SrYCuTe2Se (Cmcm), at 300 K
functional: r2SCAN+rVV10
50% thermal conductivity accumulation frequency: 41 1/cm
90% thermal conductivity accumulation frequency: 112 1/cm

Cs5Bi2At (I4/mcm)
functional: r2SCAN+rVV10
average Bader volume of Cs: 44.3 Å³
average Bader volume of Bi: 64.9 Å³
average Bader volume of At: 65.5 Å³

Au2Cu2In (C2/m)
functional: DFT (r2SCAN)
heat of formation: -0.1 eV/atom

chalcopyrite copper gallium telluride, Mn_Cu defect, 1 in 8
functional: HISS
remark: doubtful: the moment doesn't fit the electron count, so bands are partly filled on this k-mesh
theoretical maximum bandgap in the neighbourhood of the Fermi energy: 1.553 eV
theoretical highest occupied to lowest unoccupied eigenvalue gap: 0.000 eV
net μ_spin per cell: 4.281 Bohr magnetons
maximum spin magnetic moment on a single atom: 4.583 Bohr magnetons
experimental value: undoped CuGaTe2 (chalcopyrite, I-42d): band gap 1.23 eV

NaLuTi2O6 (Pmn21)
functional: DFT (r2SCAN)
B0: 179 GPa

CeSb3S6 (P21/m)
functional: r2SCAN+rVV10
heat of formation: -0.8 eV/atom

PtAgC4N4 (Cmcm)
functional: DFT (PBEsol)
remark: doubtful: it includes the strain energy of another functional's geometry
heat of formation: 0.5 eV/atom

ReSbOF9 (P21/c)
functional: r2SCAN+rVV10
magnetic moment per atom: 0.0 μB/atom

Sm6TaO12 (R-3)
functional: DFT (PBEsol)
crystal density: 7.984 g/cm3
average nearest-neighbour interatomic distance: 2.139 Å
unit-cell parameter a: 9.864 Å
lattice parameter c: 9.443 Å
mean Sm-site bond distance (CN = 7): 2.358 Å

V6SnSi (Pm-3)
functional: DFT (r2SCAN)
Vzz at the V nucleus: 1.77 ×10²¹ V/m²
vanadium electric field gradient (EFG) asymmetry parameter: 0.88
magnitude of e²qQ/h at the V site: 2.23 MHz
max. NQR freq. (V): 0.438 MHz
Vzz at the Sn nucleus: 0.00 ×10²¹ V/m²
Vzz at the Si nucleus: 0.00 ×10²¹ V/m²

Mg14ZnFeO16 (Pmmm)
functional: r2SCAN+U
Mg a-axis RMS displacement at 298 K: 0.064 Å
square root of the b-axis mean-square displacement of Mg at 298 K: 0.065 Å
rms displacement of Mg along c at 298 K: 0.064 Å
Zn a-axis RMS displacement at 298 K: 0.065 Å
square root of the b-axis mean-square displacement of Zn at 298 K: 0.062 Å
rms displacement of Zn along c at 298 K: 0.071 Å

C8H10O3 (P-1)
functional: hybrid DFT (HSE06)
theoretical direct gap Eg^dir: 4.49 eV
theoretical band gap including spin-orbit coupling: 4.41 eV

In3Se2 (R-3m)
functional: r2SCAN+rVV10, from the Fermi surface
mean plasma energy ħω_p: 3.15 eV

PdP2 (C2/c), electrons
functional: r2SCAN+SOC
remark: The undoped crystal's own electrons and holes change the coefficient by 10 μV/K or more up to 10¹⁸ per cm³ at 600 K and up to 10¹⁹ at 900 K, and the second set's often at heavier doping and lower temperature too. Those values hang on the gap, and on giving electrons and holes the same relaxation time. r2SCAN usually makes a gap too narrow. HSE06 gives these bands a gap of 0.99 eV
largest ratio of power factor to scattering time at 300 K with a thermopower of at least 100 μV/K in magnitude: 16 ×10¹⁰ W/(m K² s)

Ti5GeSb2(101) surface (I4/mcm), 9.2 Å film
functional: BEEF-vdW
WF: 4.0 eV

Ti8PdCu3 (P4/mmm)
functional: DFT (r2SCAN)
shear elastic modulus: 60.1 GPa
modulus of elasticity: 158 GPa
Poisson's ratio (μ): 0.31
crystal density: 6.11 g/cm3
K: 139 GPa
A^U: 1.1

RbGdMo2O8 (rubidium gadolinium bis(molybdate)) (P-3m1)
functional: hybrid DFT (HSE06)
theoretical direct gap Eg^dir: 5.54 eV

Hf2TiN3 (I4/mmm)
functional: DFT (PBEsol)
heat of formation: -1.9 eV/atom

UAu2Si2 (I4/mmm)
functional: DFT (r2SCAN)
E_above_hull: 0.0 meV atom⁻¹
atomization energy per atom: 4.72 eV/atom
crystal density: 12.21 g/cm3
formation energy per atom including spin-orbit coupling: -0.397 eV/atom

CaGaSb (Pnma), Sb-121 Mossbauer data
functional: r2SCAN+rVV10
Sb Mössbauer shift δ (w.r.t. InSb): 0.89 mm/s
Sb quadrupole interaction eQV_zz: 8.23 mm/s
Vzz at the Sb nucleus: -18.8 ×10²¹ V/m²
antimony electric field gradient (EFG) asymmetry parameter: 0.29

La2Au3ZnSn4 (P-4m2)
functional: DFT (r2SCAN)
occupation n_3d per Zn atom: 10
Zn 3d-band center vs. EF (occupied states): -7.79 eV
occupation n_5s per Sn atom: 1.5
Sn 5s-band center vs. EF (occupied states): -7.75 eV
occupation n_5p per Sn atom: 3.0
Sn 5p-band center vs. EF (occupied states): -3.31 eV

junction between gallium arsenide and MgSe0.0625S0.9375, coherently strained to (110)-oriented GaAs
functional: HSE06+SOC
Ev(GaAs) - Ev(MgS0.9375Se0.0625): 2.527 eV
theoretical Eg(GaAs): 1.304 eV
theoretical Eg(MgS0.9375Se0.0625): 4.340 eV

K2HfBr4Cl2 (C2/m)
functional: r2SCAN+rVV10
hole effective mass along the b axis: 0.75 m₀
hole effective mass along the c axis: 1.2 m₀
hole effective mass perpendicular to the bc plane: 40 m₀

RbBa2O6At (R-3)
functional: EV93
theoretical lowest direct band-gap energy E_dir: 2.119 eV